DFT results

| Crystal | Symmetry | Functional | Spin splitting at the bottom of the conduction band with the r2SCAN meta-GGA [meV] | Linear-in-k spin-splitting parameter of the conduction band edge from r²SCAN [eV Å] | Relative weight of the Rashba component in the r2SCAN conduction-band-edge spin texture [%] | Fraction of the CBM spin texture along a single axis (r2SCAN) [%] | Overall uniaxial spin fraction at the conduction band minimum in r²SCAN [%] | Valley splitting Δ_v of the valence band edge at the r²SCAN level [meV] |
|---|---|---|---|---|---|---|---|---|
| tetragonal ordered Mg0.5Hg0.5SnAs2 | I-4 | r2SCAN with spin-orbit coupling | 0.000 | 0.62 | 0.00 | 50 | 50 | 0.000 |